Computed values

Compound & Symmetry & Method & Total spin moment [μB/formula unit] \\
\hline
lutetium titanium tantalum oxide (LuTiTaO$_6$) & Pna2$_1$, orthorhombic & HSE06 & 0.00 \\
NpNi$_2$Sn$_2$ intermetallic & I4/mmm, tetragonal & r2SCAN & 0.00 \\
Zr(HPO$_3$)$_2$ & P$\bar{3}$m1, trigonal & r2SCAN+D4 & 0.00 \\